Computed values

Ba5Nb4O15 [P-3m1] by HSEsol => conventional cell volume 333.6 Å³, number of atoms in the cell 24
Al5Ga3N8 [C222] by HSE => conventional cell volume 276.5 Å³, number of formula units Z 2
NiCuAl2 [P4/mmm] by GGA-PBE => conventional cell volume (4 atoms) 50.73 Å³, volume per atom 12.68 Å³
LiLaO2 [P4/nmm] by r²SCAN => conventional cell volume (Z = 2) 115.5 Å³